Computed values

Within r2SCAN, Cu2(SeO3)2·H2O (space group No. 14) is found to have a B/G of 1.90, a longitudinal wave velocity of 4.25 km s⁻¹, a transverse acoustic velocity of 2.36 km s⁻¹, a mean acoustic wave velocity of 2.63 km s⁻¹, a Debye temperature of 343 K and a κ_min of 0.96 W m-1 K-1.